Simulation summary

orthorhombic Ag2InSn3 in Fmm2
functional: HSE
unit cell volume: 564.1 Å³
number of formula units Z: 4
volume per atom: 23.50 Å³

HfTa5Ir10 in P2/m
functional: GGA-PBEsol
unit cell volume: 246.3 Å³
number of atoms in the cell: 16
volume per atom: 15.39 Å³

trigonal La2GaI2 in P-3m1
functional: r2SCAN+rVV10
volume of the conventional unit cell: 185.1 Å³
number of atoms in the cell: 5
volume per atom: 37.02 Å³

tetragonal CaLaSe2 in P4/mmm
functional: r²SCAN
volume of the conventional unit cell: 109.9 Å³
number of formula units Z: 1
volume per atom: 27.48 Å³

BaO in P4/nmm
functional: r²SCAN
unit cell volume (4 atoms): 82.00 Å³
volume per atom: 20.50 Å³

tetragonal MnFeCo6 in P4/mmm
functional: PET-OMat-S (machine-learned potential)
cell volume: 87.72 Å³
number of atoms in the cell: 8

Sr2MgRh2 in P4/mbm
functional: r²SCAN
unit cell volume (Z = 2): 240.3 Å³

tetragonal Ca5Ag in P4/mmm
functional: r2SCAN+SOC
unit cell volume (Z = 1): 220.4 Å³

tetragonal Ba2YTaO6 in I4/m
functional: r²SCAN
cell volume: 301.8 Å³
number of formula units Z: 2

tetragonal Mg(OH)2·2H2O in I-4m2
functional: r2SCAN+D3
cell volume: 142.1 Å³
number of atoms in the cell: 22

chalcopyrite Ga2PAs
functional: LDA
unit cell volume: 332.4 Å³
number of formula units Z: 4

trigonal Nb5MoN6 in P-31m
functional: HSE
cell volume V: 125.6 Å³
number of formula units Z: 1

orthorhombic Ba2Ru4As3P in Amm2
functional: HSE
cell volume (20 atoms): 415.5 Å³

MnFe2Ir in I4/mmm
functional: r²SCAN
conventional cell volume (8 atoms): 103.4 Å³
volume per atom: 12.93 Å³

hexagonal ZrCr3Mo3P4 in P-6m2
functional: SevenNet-l3i5 (machine-learned potential)
conventional cell volume (Z = 1): 155.6 Å³
volume per atom: 14.15 Å³

hexagonal FeCl2 in P6_3/mmc
functional: r2SCAN+rVV10
unit-cell volume: 118.8 Å³
number of formula units Z: 2

trigonal CaMnNI in P-3m1
functional: r2SCAN+rVV10
conventional cell volume: 164.8 Å³
number of formula units Z: 2

cubic NaCa7 in Im-3m
functional: r²SCAN
volume of the conventional unit cell: 682.4 Å³
number of formula units Z: 2

CdZnTe2 in Amm2
functional: r²SCAN
volume of the conventional unit cell (8 atoms): 223.5 Å³

trigonal CaMgPd2Si2 in P-3m1
functional: PET-OMAD-S (machine-learned potential)
unit cell volume (Z = 1): 106.7 Å³

orthorhombic CuInO(AsO4) in Pnma
functional: r2SCAN+rVV10
unit-cell volume (32 atoms): 402.2 Å³

CaB2O4 in I4/m
functional: r²SCAN
volume of the unit cell (Z = 2): 137.0 Å³

monoclinic Tl2BaSn2Te4 in C2/m
functional: r2SCAN+rVV10
unit cell volume: 644.7 Å³
number of formula units Z: 2
volume per atom: 35.82 Å³

cubic BaB6 in Pm-3m
functional: GGA-PBE
volume of the unit cell: 77.84 Å³
number of formula units Z: 1